{"compound": "Ta4W3Pd", "space_group": "Pmmm", "method": "DFT-r2SCAN", "imaginary part of the interband dielectric function at 0.5 eV": 86, "imaginary part of the interband dielectric function at 0.75 eV": 62, "imaginary part of the interband dielectric function at 1 eV": 50, "imaginary part of the interband dielectric function at 1.25 eV": 46, "imaginary part of the interband dielectric function at 1.5 eV": 36, "imaginary part of the interband dielectric function at 2 eV": 29}
{"compound": "Zr3TaSi2", "space_group": "Fmm2", "method": "DFT-r2SCAN", "imaginary part of the interband dielectric function at 3 eV": 17, "imaginary part of the interband dielectric function at 5 eV": 8.7}
{"compound": "ScPt2Si2", "space_group": "P4/nmm", "method": "DFT-r2SCAN", "imaginary part of the interband dielectric function at 0.5 eV": 35, "imaginary part of the interband dielectric function at 0.75 eV": 21, "imaginary part of the interband dielectric function at 1 eV": 17, "imaginary part of the interband dielectric function at 1.25 eV": 21, "imaginary part of the interband dielectric function at 1.5 eV": 18, "imaginary part of the interband dielectric function at 2 eV": 16}
{"compound": "SrMg10Zn2", "space_group": "Fmmm", "method": "DFT-r2SCAN", "imaginary part of the interband dielectric function at 0.5 eV": 142, "imaginary part of the interband dielectric function at 0.75 eV": 78, "imaginary part of the interband dielectric function at 1 eV": 52, "imaginary part of the interband dielectric function at 1.25 eV": 44, "imaginary part of the interband dielectric function at 1.5 eV": 31, "imaginary part of the interband dielectric function at 2 eV": 16}
{"compound": "V2CSb", "space_group": "P63/mmc", "method": "DFT-r2SCAN", "imaginary part of the interband dielectric function at 0.5 eV": 88, "imaginary part of the interband dielectric function at 0.75 eV": 54, "imaginary part of the interband dielectric function at 1 eV": 50, "imaginary part of the interband dielectric function at 1.25 eV": 42, "imaginary part of the interband dielectric function at 1.5 eV": 32, "imaginary part of the interband dielectric function at 2 eV": 18}
{"compound": "Sn2GeSe3", "space_group": "Immm", "method": "r²SCAN+rVV10", "imaginary part of the interband dielectric function at 0.5 eV": 17, "imaginary part of the interband dielectric function at 0.75 eV": 17, "imaginary part of the interband dielectric function at 1 eV": 26, "imaginary part of the interband dielectric function at 1.25 eV": 31, "imaginary part of the interband dielectric function at 1.5 eV": 39, "imaginary part of the interband dielectric function at 2 eV": 45}
{"compound": "Hf4C2SbS", "space_group": "P-6m2", "method": "DFT-r2SCAN", "imaginary part of the interband dielectric function at 0.5 eV": 43, "imaginary part of the interband dielectric function at 0.75 eV": 40, "imaginary part of the interband dielectric function at 1 eV": 34, "imaginary part of the interband dielectric function at 1.25 eV": 29, "imaginary part of the interband dielectric function at 1.5 eV": 27, "imaginary part of the interband dielectric function at 2 eV": 15}
{"compound": "Y4Pd5Pt", "space_group": "C2/m", "method": "DFT-r2SCAN", "imaginary part of the interband dielectric function at 0.5 eV": 72, "imaginary part of the interband dielectric function at 0.75 eV": 43, "imaginary part of the interband dielectric function at 1 eV": 36, "imaginary part of the interband dielectric function at 1.25 eV": 26, "imaginary part of the interband dielectric function at 1.5 eV": 20, "imaginary part of the interband dielectric function at 2 eV": 14}
{"compound": "Au8ZnIn2", "space_group": "Immm", "method": "DFT-r2SCAN", "imaginary part of the interband dielectric function at 0.5 eV": 85, "imaginary part of the interband dielectric function at 0.75 eV": 70, "imaginary part of the interband dielectric function at 1 eV": 41, "imaginary part of the interband dielectric function at 1.25 eV": 21, "imaginary part of the interband dielectric function at 1.5 eV": 16, "imaginary part of the interband dielectric function at 2 eV": 10}
{"compound": "Sr3Ir2Ga3", "space_group": "Cmcm", "method": "DFT-r2SCAN", "imaginary part of the interband dielectric function at 0.5 eV": 68, "imaginary part of the interband dielectric function at 0.75 eV": 49, "imaginary part of the interband dielectric function at 1 eV": 27, "imaginary part of the interband dielectric function at 1.25 eV": 18, "imaginary part of the interband dielectric function at 1.5 eV": 16, "imaginary part of the interband dielectric function at 2 eV": 15}
{"compound": "YRhAl5", "space_group": "P4/mmm", "method": "DFT-r2SCAN", "imaginary part of the interband dielectric function at 3 eV": 16, "imaginary part of the interband dielectric function at 5 eV": 11}
{"compound": "Y6Cu5Zn", "space_group": "Cmmm", "method": "DFT-r2SCAN", "imaginary part of the interband dielectric function at 0.5 eV": 53, "imaginary part of the interband dielectric function at 0.75 eV": 52, "imaginary part of the interband dielectric function at 1 eV": 33, "imaginary part of the interband dielectric function at 1.25 eV": 15, "imaginary part of the interband dielectric function at 1.5 eV": 8.5, "imaginary part of the interband dielectric function at 2 eV": 6.9}
{"compound": "ThAu", "space_group": "Cmcm", "method": "DFT-r2SCAN", "imaginary part of the interband dielectric function at 0.5 eV": 61, "imaginary part of the interband dielectric function at 0.75 eV": 53, "imaginary part of the interband dielectric function at 1 eV": 41, "imaginary part of the interband dielectric function at 1.25 eV": 29, "imaginary part of the interband dielectric function at 1.5 eV": 27, "imaginary part of the interband dielectric function at 2 eV": 19}
{"compound": "TiNbRu2", "space_group": "Fm-3m", "method": "DFT-r2SCAN", "imaginary part of the interband dielectric function at 3 eV": 31, "imaginary part of the interband dielectric function at 5 eV": 17}
{"compound": "HoRuB4", "space_group": "Pbam", "method": "DFT-r2SCAN", "imaginary part of the interband dielectric function at 0.5 eV": 34, "imaginary part of the interband dielectric function at 0.75 eV": 22, "imaginary part of the interband dielectric function at 1 eV": 19, "imaginary part of the interband dielectric function at 1.25 eV": 17, "imaginary part of the interband dielectric function at 1.5 eV": 14, "imaginary part of the interband dielectric function at 2 eV": 14}
{"compound": "La2MnAgN", "space_group": "P4/mmm", "method": "DFT-r2SCAN", "imaginary part of the interband dielectric function at 3 eV": 7.5, "imaginary part of the interband dielectric function at 5 eV": 6.6}